First-principles data

Ti6ZnSb (space group P-6m2, no. 187) by r2SCAN => resistivity times mean free path along worst axis 46.0 ×10⁻¹⁶ Ω m²
BaRhIn (space group C2/m, no. 12) by r2SCAN => resistivity times mean free path along worst axis 53.1 ×10⁻¹⁶ Ω m²
ScCoIrB2 (space group I-4m2, no. 119) by r2SCAN => resistivity times mean free path along worst axis 13.7 ×10⁻¹⁶ Ω m²
Ag3SnI2F6 (space group C2/m, no. 12) by r2SCAN => resistivity times mean free path along worst axis 92.2 ×10⁻¹⁶ Ω m², spin polarisation of current -16 %